{"compound": "ZnCuFe", "space_group": "I4mm, tetragonal", "method": "r2SCAN", "CIE 1976 lightness": 77, "CIELAB a* (+ red, − green)": 9, "color parameter b*": 6, "chroma in the CIE L*a*b* colour space": 11}
{"compound": "BiAu3Pd4", "space_group": "I4/mmm, tetragonal", "method": "r2SCAN", "CIE 1976 lightness": 82, "CIELAB a* (+ red, − green)": -1, "color parameter b*": 6, "chroma in the CIE L*a*b* colour space": 6}
{"compound": "Ga4AuPt3Sr2", "space_group": "P-4m2, tetragonal", "method": "r2SCAN", "CIE 1976 lightness": 85, "CIELAB a* (+ red, − green)": -2, "color parameter b*": 5, "chroma in the CIE L*a*b* colour space": 5}
{"compound": "GaIn3La4", "space_group": "P4/mmm, tetragonal", "method": "r2SCAN", "CIE 1976 lightness": 83, "CIELAB a* (+ red, − green)": -4, "color parameter b*": 2, "chroma in the CIE L*a*b* colour space": 5}
{"compound": "TaNbGaC", "space_group": "P63mc", "method": "r2SCAN", "CIE 1976 lightness": 74, "CIELAB a* (+ red, − green)": 1, "color parameter b*": -2, "chroma in the CIE L*a*b* colour space": 2}
{"compound": "Mg4SrGe2", "space_group": "P42/mnm, tetragonal", "method": "r2SCAN", "CIE 1976 lightness": 81, "CIELAB a* (+ red, − green)": -3, "color parameter b*": 0.00, "chroma in the CIE L*a*b* colour space": 3}